First-principles data

| formula | symmetry | system | method | result |
|---|---|---|---|---|
| Bi7SbSe12 | Pm | using the Bi7SbS12 cell parameters | r2SCAN+D3(BJ) | direction-averaged hole mass m_h (harmonic mean) 0.581 m0 |
| Cs3YF6 | I4/mmm | (1 1 2) surface, outermost layer F, subsurface 2 F, from the bulk band edges | DFT (r2SCAN) | E_vac − E_CBM 1.25 eV |
| scheelite ZrGeO4 | - | - | hybrid DFT (HSE06) | calculated E_g^dir 5.93 eV |
| CaYF5 | C2/c | - | DFT (r2SCAN) | ΔH_f -4.33 eV per atom |
| CsBi2F7 | Cmmm | - | SevenNet-0 (machine-learned potential) | ΔH_f -2.53 eV per atom |
| Nb2BAs | P6_3/mmc | spin-orbit: if heavy | DFT (r2SCAN) | phonon-limited resistivity along the most conductive direction at room temperature 20.37 micro-ohm cm; maximum-to-minimum directional resistivity ratio 2.20; electrical resistivity due to phonon scattering at 77 K in the Ziman approximation, using r2SCAN with any correction for spin-orbit interaction 2.96 micro-ohm cm; temperature coefficient of the phonon-limited resistivity at room temperature (r2SCAN, with any spin-orbit correction) 0.428 % per K; τ_Drude (300 K, r2SCAN, SOC-corrected where applicable) 15.8 fs; unscreened free-carrier plasma energy (r2SCAN meta-GGA, any SOC correction included) 3.11 eV |
| BaMg3O4 | Pmmn | - | DFT (r2SCAN) | calculated density 4.50 g/cm^3; E_hull (compound itself excluded from the hull) 57 meV per atom; E_coh 5.18 eV per atom |
| Cu3Cr8SnS16 | R3m | - | DFT (r2SCAN) | number of 3d electrons per copper atom in filled states 9.6; centroid of the occupied Cu 3d PDOS (E_F = 0) -1.98 eV; number of 3d electrons per chromium atom in filled states 4.7; centroid of the occupied Cr 3d PDOS (E_F = 0) -2.46 eV; number of 5s electrons per tin atom in filled states 1.2; centroid of the occupied Sn 5s PDOS (E_F = 0) -9.47 eV |